We ran MACE-MPA-0 (machine-learned potential) on Ag2Au7 in No. 162 and found that its conventional cell volume is 162.2 Å³, its number of atoms in the cell is 9 and its volume per atom is 18.03 Å³.

We ran MACE-MPA-0 (a learned potential that was trained on PBE), at its own relaxed structure and not DFT's on LiF (lithium fluoride) in No. 225 and found that its conventional cell volume (8 atoms) is 68.88 Å³.

We ran r2SCAN+rVV10 on SnP (tin monophosphide) in No. 164 and found that its conventional cell volume is 102.0 Å³, its number of formula units Z is 2 and its volume per atom is 25.49 Å³.

We ran HSE06 on BaHfP2 in No. 12 and found that its conventional cell volume is 195.8 Å³, its number of atoms in the cell is 8 and its volume per atom is 24.48 Å³.

We ran HSE06 on RbPO3 (rubidium polyphosphate) in No. 62 and found that its conventional cell volume is 365.6 Å³ and its number of formula units Z is 4.

We ran r2SCAN on Pb3S3TeZn in No. 6 and found that its conventional cell volume is 258.2 Å³ and its number of formula units Z is 1.

When Br6Fr2KY in No. 225 is calculated with PET-MAD-S 1.6+D3(BJ) (machine-learned potential), the conventional cell volume (40 atoms) is 1618 Å³ and the volume per atom is 40.45 Å³.

When AlBiI10O30Rb4 in No. 5 is calculated with r2SCANh, the conventional cell volume (92 atoms) is 1604 Å³.